Calculations on Co₃Si₄O₁₂ in C2 with r²SCAN+U yield a unit cell volume (38 atoms) of 413.1 Å³.

Calculations on Ta₆CN₂ in P3̄1c with PET-OMat-S (machine-learned potential) yield a volume of the conventional unit cell of 245.1 Å³ and a number of formula units Z of 2.

With AM05, we obtain for CdCN₂ in R3̄m a cell volume V (hexagonal axes) of 159.8 Å³ and a number of formula units Z of 3.

With PET-OMat-S (machine-learned potential), we obtain for ThPb in R3̄m a unit-cell volume (hexagonal axes) of 183.1 Å³ and a number of atoms in the cell of 6.

Calculations on Ca18OsO19 in R-3 with r²SCAN yield a volume of the conventional unit cell (hexagonal axes, 114 atoms) of 1533 Å³ and a volume per atom of 13.45 Å³.

Calculations on LaMgSb₂ in P4/nmm with r²SCAN+rVV10 yield a cell volume of 223.2 Å³ and a number of formula units Z of 2.

Calculations on K₂CaI₄ in I4/mmm with TPSS yield a cell volume V of 688.2 Å³, a number of atoms in the cell of 14 and a volume per atom of 49.16 Å³.

Calculations on Na2PbGeTe3Se in Cm with PET-MAD-S 1.6 (machine-learned potential) yield a unit-cell volume of 484.1 Å³ and a number of atoms in the cell of 16.

With r²SCAN+rVV10, we obtain for BeAl2S4 in I-4 a cell volume V of 264.6 Å³ and a number of atoms in the cell of 14.

Calculations on Sc₂Pd₄ZnIn in R3̄m with r²SCAN yield a unit cell volume (hexagonal axes, Z = 3) of 400.5 Å³.

Calculations on RbRhTeO6 in P312 with r²SCAN yield a unit cell volume of 149.0 Å³ and a number of atoms in the cell of 9.

Calculations on Mn₆SiGeC₂ in P4/mmm with GGA-PBE yield a cell volume V of 106.9 Å³ and a number of formula units Z of 1.

Calculations on TiO(NO₃)₂ in Cmc2₁ with r²SCAN+rVV10 yield a conventional cell volume of 480.0 Å³ and a number of formula units Z of 4.

With GGA-PBEsol, we obtain for CsNaWCl6 in P312 a unit-cell volume (Z = 1) of 298.5 Å³.

With r²SCAN, we obtain for alpha-Li₃BN₂ a unit cell volume (12 atoms) of 111.2 Å³ and a volume per atom of 9.270 Å³.

With BLYP, we obtain for CaTiSiO₅ in C2/c a volume of the conventional unit cell of 389.1 Å³ and a number of atoms in the cell of 32.